{"compound": "LiRuSe3 (lithium ruthenium selenide)", "space_group": "#148", "method": "DFT (r2SCAN)", "unit cell volume (hexagonal axes, Z = 6) [Å³]": 594.2}
{"compound": "La2RuScO6", "space_group": "I4/m", "method": "MACE-MPA-0 (machine-learned potential)", "unit cell volume [Å³]": 259.5, "number of formula units Z": 2, "volume per atom [Å³]": 12.98}
{"compound": "Ga2SeS", "space_group": "#160", "method": "DFT (PBEsol)", "unit cell volume (hexagonal axes) [Å³]": 232.4, "number of formula units Z": 3, "volume per atom [Å³]": 19.37}
{"compound": "Sr-Zn-Pd compound SrZnPd4", "space_group": "#65", "method": "DFT (PBEsol)", "unit cell volume (12 atoms) [Å³]": 213.4}
{"compound": "Zn2Si (zinc silicide)", "space_group": "#164", "method": "MACE-MPA-0 (machine-learned potential)", "remark": "doubtful: it relaxed to a cell whose proportions differ from the given one's by over 8%", "unit cell volume (3 atoms) [Å³]": 45.30}
{"compound": "CaBiSe2Br", "space_group": "#12", "method": "DFT (PBEsol)", "unit cell volume (20 atoms) [Å³]": 589.0}
{"compound": "Zr-Ga compound Zr3Ga5", "space_group": "#63", "method": "DFT (r2SCAN)", "unit cell volume (Z = 4) [Å³]": 567.5}
{"compound": "NbW2MoS8", "space_group": "Pmm2", "method": "rev-vdW-DF2", "unit cell volume (12 atoms) [Å³]": 218.6}
{"compound": "Cu-In compound CuIn3", "space_group": "#139", "method": "SevenNet-l3i5 (machine-learned potential)", "unit cell volume (Z = 2) [Å³]": 181.9}
{"compound": "CsNb3O6 (cesium niobium oxide)", "space_group": "#189", "method": "r²SCAN+rVV10", "unit cell volume [Å³]": 169.6, "number of atoms in the cell": 10, "volume per atom [Å³]": 16.96}
{"compound": "IrAsSe", "space_group": "#198", "method": "DFT (r2SCAN)", "unit cell volume [Å³]": 213.5, "number of formula units Z": 4, "volume per atom [Å³]": 17.79}
{"compound": "Mg2Zr5O12 (magnesium zirconium oxide)", "space_group": "#2", "method": "r²SCAN+rVV10", "unit cell volume (38 atoms) [Å³]": 441.6, "volume per atom [Å³]": 11.62}
{"compound": "Y2InGaO6", "space_group": "P-6m2", "method": "DFT (PBEsol)", "unit cell volume [Å³]": 131.4, "number of formula units Z": 1, "volume per atom [Å³]": 13.14}
{"compound": "Fe2AlSi", "space_group": "P4/mmm", "method": "DFT (r2SCAN)", "unit cell volume (4 atoms) [Å³]": 43.08}
{"compound": "Na9Li19Si7O28", "space_group": "P1", "method": "DFT (r2SCAN)", "unit cell volume (Z = 1) [Å³]": 655.2}
{"compound": "Y4O4TeF2", "space_group": "R-3m", "method": "DFT (r2SCAN)", "unit cell volume (hexagonal axes) [Å³]": 519.4, "number of formula units Z": 3, "volume per atom [Å³]": 15.74}